* Zr4RuPt3Si4 (space group Pm): GGA-PBE cell volume 197.4 Å³, number of atoms in the cell 12
* barium germanide BaGe (space group Cmcm, #63): r²SCAN unit cell volume (Z = 4) 264.9 Å³
* Dy3Sc2Ga3O12 (space group Ia-3d): r²SCAN volume of the unit cell 1936 Å³, number of formula units Z 8
* zinc nickel oxide Zn$_{2}$Ni$_{3}$O$_{8}$ (space group C2/m, #12): r2SCAN+U volume of the unit cell 251.9 Å³, number of atoms in the cell 26
* Sc3AlIn2N6 (space group Pmm2): GGA-PBEsol unit cell volume 135.1 Å³, number of formula units Z 1
* Zn$_{6}$Te$_{5}$Se (space group Cm, #8): PET-MAD-S 1.6 (machine-learned potential) unit cell volume (Z = 2) 660.4 Å³
* NiIn$_{2}$GeO$_{6}$ (space group R3, #146): r2SCAN+U unit cell volume (hexagonal axes, 30 atoms) 331.5 Å³
* intermetallic YCu$_{2}$Ga$_{2}$ (space group I4/mmm, #139): r²SCAN cell volume (Z = 2) 168.9 Å³, volume per atom 16.89 Å³
* ScRuP (space group Pnma): r²SCAN conventional cell volume 180.5 Å³, number of formula units Z 4, volume per atom 15.04 Å³
* BaYb(CN$_{2}$)Cl$_{2}$ (space group Cm, #8): r²SCAN volume of the unit cell (14 atoms) 298.9 Å³, volume per atom 21.35 Å³
* Li2ZnGeS2Se2 (space group Fmm2, No. 42): DFT-LDA volume of the unit cell 656.8 Å³, number of atoms in the cell 32
* dysprosium nickel silicide Dy$_{2}$NiSi$_{2}$ (space group C2/m, #12): r²SCAN unit cell volume (Z = 4) 374.2 Å³
* intermetallic TiPtRu$_{2}$ (space group P4/mmm, #123): PET-OMat-S (machine-learned potential) cell volume V (4 atoms) 58.13 Å³
* scandium gallium oxide ScGaO$_{3}$ (space group R32, #155): GGA-PBEsol cell volume V (hexagonal axes) 319.3 Å³, number of formula units Z 6, volume per atom 10.64 Å³
* calcium scandium tin oxide CaSc$_{2}$SnO$_{6}$ (space group R3, #146): MACE-MPA-0 (machine-learned potential) cell volume V (hexagonal axes, 30 atoms) 385.8 Å³, volume per atom 12.86 Å³
* MgTiPt2Sb2 (space group I-42d): r²SCAN volume of the unit cell (24 atoms) 486.5 Å³, volume per atom 20.27 Å³
* Sr$_{2}$P$_{2}$O$_{2}$Se$_{3}$ (space group C2/m, #12): GGA-PBEsol cell volume 374.9 Å³, number of atoms in the cell 18
* intermetallic Ti$_{2}$Co$_{7}$ (space group Fmmm, #69): GGA-PBEsol cell volume (Z = 4) 411.9 Å³, volume per atom 11.44 Å³
* MgZn7O8 (space group P3m1): r²SCAN unit cell volume (16 atoms) 189.0 Å³, volume per atom 11.81 Å³
* lanthanum gold oxide LaAuO$_{2}$ (space group P2$_{1}$/m, #11): r²SCAN volume of the conventional unit cell 152.2 Å³, number of formula units Z 2
* SrMgAg2Si2 (space group P-3m1): GGA-PBEsol unit cell volume 120.8 Å³, number of formula units Z 1
* yttrium barium niobium oxide YBa$_{2}$NbO$_{6}$ (space group P4/mmm, #123): GGA-PBEsol unit cell volume 150.0 Å³, number of formula units Z 1
* KBrF$_{2}$ (space group P6$_{3}$/mmc, #194): r²SCAN volume of the unit cell (8 atoms) 190.9 Å³
* intermetallic LaPtAl (space group Pbcm, #57): r²SCAN volume of the conventional unit cell (12 atoms) 266.0 Å³, volume per atom 22.17 Å³
* double perovskite Ba$_{2}$MnMoO$_{6}$: MACE-MPA-0 (machine-learned potential) cell volume V 578.7 Å³, number of formula units Z 4
* Sc2Al3Ge2 (space group C2/m): HSE unit cell volume (Z = 2) 247.3 Å³
* SnAs (space group P63/mmc): DFT-LDA unit cell volume (Z = 2) 92.77 Å³
* TiTaC2 (space group R-3m): GGA-PBEsol cell volume (hexagonal axes) 125.6 Å³, number of atoms in the cell 12
* intermetallic TaRuAl$_{2}$ (space group I-4m2, #119): r²SCAN cell volume 120.8 Å³, number of formula units Z 2
* Cd4OS3 (space group Pmn21): SevenNet-l3i5 (machine-learned potential) unit cell volume (16 atoms) 376.4 Å³
* In4As3P (space group Pmm2): r2SCAN+rVV10 unit cell volume (8 atoms) 219.4 Å³
* ZrOS (space group P213): GGA-PBEsol (remark: doubtful) cell volume V (12 atoms) 182.1 Å³